Computed values

Ta1 W3 (Immm, #71) by r²SCAN => magnetic moment per formula unit 0.00 μB
Fe2 Ir1 Ni2 (R-3m, #166) by LDA (remark: not the ground state) => magnetic moment per formula unit 5.73 μB
In2 Ir1 Mg1 O6 (R3, #146) by r²SCAN => magnetic moment per formula unit 0.00 μB
Co4 Fe13 Ti3 (I4/mcm, #140) by r²SCAN => magnetic moment per formula unit 40.50 μB
Mn4FeRu3Ni4Al4 (P-43m) by HSE (remark: another spin order may be lower) => magnetic moment per formula unit 22.28 μB
NdP3O9·3H2O (P-6, #174) by r2SCAN+rVV10 (remark: 4f moments left out) => magnetic moment per formula unit 0.00 μB
Co6 Fe1 Mn5 (Cmmm, #65) by r²SCAN => magnetic moment per formula unit 27.15 μB
Ba3 In1 Sb4 Y1 (P-43n, #218) by r²SCAN => magnetic moment per formula unit 0.00 μB
Ge1 Li1 O4 Rh1 (P4_122, #91) by HSE => magnetic moment per formula unit 0.00 μB
Br2 Cl4 Cs2 Ir1 (I4/mmm, #139) by LDA (remark: another spin order may be lower) => magnetic moment per formula unit 0.97 μB
NaEuAg2In4 (Amm2) by r²SCAN => magnetic moment per formula unit 7.15 μB
Ca1 Mg3 Nb5 (Cm, #8) by r²SCAN => magnetic moment per formula unit 0.00 μB
Hf1 O4 V1 (I4_1md, #109) by GGA-PBEsol => magnetic moment per formula unit 1.00 μB
I2 La2 Rh1 (R-3m, #166) by r2SCAN+D3 => magnetic moment per formula unit 0.00 μB
Al2VS4 (R-3m) by r2SCAN+rVV10 => magnetic moment per formula unit 0.00 μB
Li2ZnFe(PO4)2 (P21/m) by r2SCAN+U => magnetic moment per formula unit 0.00 μB
Bi2 C2 K1 Na2 O13 Rb1 Si2 (P2, #3) by r2SCAN+rVV10 => magnetic moment per formula unit 0.00 μB
Ni1 S1 Se1 (P2_13, #198) by r²SCAN => magnetic moment per formula unit 0.00 μB
Co2 Na7 O6 (C2/c, #15) by r2SCAN+D3 (remark: in its own antiferromagnetic order) => magnetic moment per formula unit 0.00 μB
InI3 (indium(III) iodide) (P-3, #147) by r²SCAN => magnetic moment per formula unit 0.00 μB
Mn2 S8 Ti1 V1 (P1, #1) by r2SCAN+rVV10 (remark: another spin order may be lower) => magnetic moment per formula unit 7.00 μB
In1 La1 N2 (Pna2_1, #33) by HSE => magnetic moment per formula unit 0.00 μB
TlAgNiF4 (I4mm) by GGA-PBEsol (remark: another spin order may be lower) => magnetic moment per formula unit 2.00 μB
Ga4 Ni1 Zn1 (I4/mcm, #140) by r²SCAN => magnetic moment per formula unit 0.00 μB